film of cubic CaSe (100) on cubic C (110), lattice match 2 / r2SCAN+rVV10 / shortest distance across 2.06 Å
hexagonal ZnTi3N2 [P63/mmc] / isotropic Eliashberg theory in r2SCAN / superconducting temperature by isotropic Eliashberg theory in r2SCAN, with any correction for spin-orbit coupling 0.3 K
tetragonal Pd7InSb2As2 [I4/mmm] / r²SCAN / states at the Fermi level per eV per atom of its element (As 4p) 0.47
rhombohedral HgCd4S2Te3 [R3m] / MS0 / calculated band gap 0.00 eV
Sb (0001) bonded to AlF3 (01−12) / r2SCAN+rVV10 (remark: this method failed a lab check: a work of adhesion's change between two substrates) / work of separation 0.21 J/m² / work of adhesion (at most twice the metal's surface energy) 0.21 J/m² / contact angle 107 degrees
monoclinic C9H5N2NiS2 [C2/c] / r2SCAN+rVV10 / magnetic moment 0.00 μB per atom
monoclinic Ga3AlBi3As [Pm] / rVV10 / density of states within about 0.2 eV of the Fermi level 0.097 states/eV per atom
tetragonal uranium tetraboride (UB4) [P4/mbm] / RPBE / formation energy -0.52 eV per atom; vs lab value: formation enthalpy = -58.7 kcal/mol (298 K)
tetragonal ordered Sr0.5Ca0.5O [I41/amd], chlorine replacing oxygen (ClO), in the growth regime where the defect forms most readily / r2SCAN with HSE06 band edges (remark: further charges may be stable) / formation energy with Fermi level at valence band top (charge +1) -2.26 eV / formation energy with Fermi level at valence band top (charge 0) 2.74 eV
tetragonal Mg2Y3Sc [P4/mmm], neutral yttrium-on-scandium antisite defect (YSc), simulation box of 54 atoms / WC / density of states within about 0.4 eV of the Fermi level 1.365 states/eV per atom
Eu3Pd4P4 [Pmmm] / r²SCAN / formation energy -1.12 eV per atom
Nb0.33Al0.29Ti0.2Ge0.18O2.02 glass / r2SCAN+rVV10 (remark: a learned potential made the glass; this method failed its lab check; its conductivities tend to be low) / Allen-Feldman thermal conductivity at 300 K 0.912 W/(m K) / thermal diffusivity at 300 K 0.394 mm²/s
trigonal Na2V(PO4)2 [P-3] / r2SCAN+U / shear modulus 35 GPa / Young's modulus 89 GPa
monoclinic TaVC(001) surface [P21/m] / r²SCAN / surface energy 2.83 J/m²
tetragonal Hf2Pd9Te [P4/mmm] / r²SCAN / plasma frequency 3.17 eV / rms Fermi velocity 3.47 ×10⁵ m/s / resistivity times mean free path 21.0 ×10⁻¹⁶ Ω m² / lowest plasma frequency 1.95 eV / highest plasma frequency 3.63 eV / resistivity times mean free path along best axis 16.2 ×10⁻¹⁶ Ω m²
orthorhombic MgAg4Zn8 [Pmm2] / r²SCAN / mean Bader basin volume (Mg) 8.4 Å³ / mean Bader basin volume (Ag) 19.5 Å³ / mean Bader basin volume (Zn) 15.4 Å³
orthorhombic Pd6Zn5 [Immm] / r²SCAN / interband ε2 (3 eV) 10 / interband ε2 (5 eV) 5.0
monoclinic MnGeOSe [P21/c] / HSE / calculated least direct gap 2.09 eV
hexagonal YAuZn4 [P-6m2] / r²SCAN / elastic constant (C11) 154 GPa / elastic constant (C12) 73.2 GPa / elastic constant (C13) 67.9 GPa / elastic constant (C33) 194 GPa / elastic constant (C44) 53.4 GPa
monoclinic potassium scandium double tungstate (KScW2O8) [C2/c] / r²SCAN / field gradient Vzz (K) -0.24 ×10²¹ V/m² / field gradient's asymmetry (K) 0.96 / quadrupole coupling size (K) 0.345 MHz / highest NQR line (K) 0.198 MHz / field gradient Vzz (Sc) 3.95 ×10²¹ V/m² / field gradient's asymmetry (Sc) 0.44
SrPdTe [P-6m2] / optB88-vdW / density of states within about 0.4 eV of the Fermi level 0.174 states/eV per atom
RbK3Zn2As2H2 [Pm], -1.2% uniaxial strain along [001] / r²SCAN / energy relative to the unstrained cell 0.272 meV/atom / uniaxial stress, positive in tension -0.273 GPa
Zr2Ge [P4/nmm] / GGA-PBEsol / elastic constant C33 279.1 GPa / elastic constant C44 70.56 GPa / Poisson's ratio (Hill average) 0.287
rhombohedral CaAg3 [R-3m] / r²SCAN / permittivity at 633 nm (ε1) -14 / permittivity at 633 nm (ε2) 4.6
orthorhombic silicon monoselenide (SiSe) [Cmc21] / r2SCAN+rVV10 and r2SCAN (remark: signs depend on the cell's orientation) / piezoelectric stress coefficient (e15) -0.07 C/m² / piezoelectric stress coefficient (e24) 0.04 C/m² / piezoelectric stress coefficient (e31) 0.02 C/m² / piezoelectric stress coefficient (e32) -0.21 C/m² / piezoelectric stress coefficient (e33) -0.50 C/m²
LiPbGdSe3 [C2/m] / r2SCAN+rVV10 / hole mass (along a) 0.34 m_e / hole mass (along b) 0.47 m_e / hole mass (normal to the ab plane) 1.4 m_e
Ti4CrAu3 [P4/mmm] / r²SCAN / mean Bader charge (Ti) 1.26 e / mean Bader charge (Cr) -0.93 e / mean Bader charge (Au) -1.37 e
rhombohedral Rb2K2BeP2 [R-3m] / r2SCAN+rVV10 / formation energy -0.50 eV per atom
rhombohedral TiW6 [R-3m] / r2SCAN+D3(BJ)-ATM / density of states within about 0.2 eV of the Fermi level 0.386 states/eV per atom
monoclinic Ag4ZnPd3O8 [C2/m] / r²SCAN / elastic constant (C55) 9.7 GPa / elastic constant (C66) 34.7 GPa
orthorhombic ZrNiIn2 [Cmcm] / r²SCAN / plasma frequency 2.69 eV / rms Fermi velocity 3.58 ×10⁵ m/s / resistivity times mean free path 27.4 ×10⁻¹⁶ Ω m² / lowest plasma frequency 2.28 eV / highest plasma frequency 3.10 eV / resistivity times mean free path along best axis 22.7 ×10⁻¹⁶ Ω m²
rhombohedral Ba7Pt(BO3)6 [R-3] / r²SCAN / highest mode slope 3.3 cm-1/GPa / highest mode Gruneisen parameter 0.17 / least Gruneisen parameter of modes from 50 cm-1 -0.2 / bulk modulus 70 GPa